Calculated properties

Q: What does r2SCAN give for rhombohedral KNaB₂O₄ in R32?
A: The magnetic moment per formula unit is 0.00 μB.

Task: estimate the optB86b-vdW result for rhombohedral SnIr₄Te₇ in R3.
Answer: magnetic moment 0.00 μB per formula unit

Q: What does r2SCAN+rVV10 give for monoclinic potassium bismuth sulfide in C2/c?
A: The net magnetic moment is 0.00 μB per formula unit.

Q: What does PBEsol give for NbMoHf2O8 in C222 (remark: another spin order may be lower)?
A: The magnetic moment per formula unit is 2.74 μB.

Task: estimate the PBE result for cubic LiPdH₃ in Pm-3m.
Answer: total magnetic moment per formula unit 0.00 μB

Task: estimate the r2SCAN+rVV10 result for Ra4Bi3 in I-43d.
Answer: M_tot 0.00 μB per formula unit

Task: estimate the r2SCAN result for rhombohedral Pd₇Ag₆ in R-3m.
Answer: magnetic moment 0.00 μB/formula unit

Q: What does r2SCAN give for triclinic Ba₄Ca₂NdAgHf₈O₂₄ in P1 (remark: 4f moments left out)?
A: The magnetic moment per formula unit is 0.00 μB.

Task: estimate the HSE12s result for monoclinic Co₂NiPd in P2₁/m (remark: doubtful: the run may have ended in a false, metastable or unconverged electronic or spin state; another spin order may be lower).
Answer: net magnetic moment 5.67 μB per formula unit

Task: estimate the HSE06 result for cubic Cs₂TlFeF₆ in Fm-3m (remark: other calculations of this phase find no net moment).
Answer: net magnetic moment 5.0 μB/formula unit

Q: What does r2SCAN give for Pd14AgGe in Amm2?
A: The magnetic moment per formula unit is 3.12 μB.

Q: What does r2SCAN+U give for orthorhombic sodium calcium phosphate in Cmcm?
A: The total magnetic moment is 0.00 μB/formula unit.

Task: estimate the r2SCAN result for tetragonal FeAlB in I4₁/amd.
Answer: magnetic moment 1.5 μB per formula unit

Task: estimate the r2SCAN+U result for trigonal nickel tantalate in P321 (remark: the magnetic order is undecided).
Answer: net magnetic moment 0.67 μB/formula unit

Task: estimate the r2SCAN+U result for orthorhombic TiTaO₄ in Cmmm.
Answer: total magnetic moment 0.00 μB per formula unit

Task: estimate the r2SCAN result for orthorhombic CaIrIn₂ in Cmcm.
Answer: total spin moment 0.00 μB per formula unit

Task: estimate the HSE06 result for orthorhombic KCuSc₂Se₄ in Cmcm.
Answer: total magnetic moment per formula unit 0.00 μB

Q: What does r2SCAN give for BaCd3S4 in P2/c?
A: The total magnetic moment is 0.00 μB per formula unit.

Q: What does PBEsol give for orthorhombic Ti₂Co₃Al in Cmmm?
A: The net magnetisation per formula unit is 1.78 Bohr magnetons.

Task: estimate the PBEsol result for tetragonal ScAgCu₂F₈ in I-4 (remark: another spin order may be lower).
Answer: total spin moment 2.00 μB per formula unit

Q: What does r2SCAN+D4 give for orthorhombic AuTe₂Br in Cmcm?
A: The net magnetic moment is 0.00 μB/formula unit.

Q: What does PBEsol+SOC give for tetragonal CoCuSn₂ in I-4m2 (remark: another spin order may be lower)?
A: The magnetic moment per formula unit is 0.82 μB.

Q: What does r2SCAN give for HfFe4Pd in F-43m?
A: The total spin moment is 9.61 μB per formula unit.

Task: estimate the r2SCAN result for monoclinic BaSrGe₂O₆ in C2/c.
Answer: net moment per formula unit 0.00 μB

Task: estimate the PBE result for tetragonal MgNiN in P4₂/mmc.
Answer: magnetic moment 0.00 μB per formula unit

Task: estimate the r2SCAN result for ScRu3C in Pm-3m.
Answer: net magnetic moment 0.00 μB/formula unit

Q: What does LDA give for orthorhombic Fe₅Ga₃ in Cmmm?
A: The total spin moment is 7.57 μB/formula unit.

Task: estimate the r2SCAN+U result for V(SO4)F in P-1.
Answer: total spin moment per formula unit 2.00 μB

Q: What does PBEsol+SOC give for tetragonal FeCoPt₂ in I4/mmm?
A: The total spin moment is 5.40 μB/formula unit.

Q: What does PBE+U give for MgFeBO₄ warwickite?
A: The net moment is 0.00 μB/formula unit.

Q: What does r2SCAN+U give for trigonal Cs₄Cu₆O₅ in P31m?
A: The total magnetic moment is 0.00 μB/formula unit.

Task: estimate the r2SCAN result for CuMnNpS4 in Imma.
Answer: total magnetic moment 7.0 μB/formula unit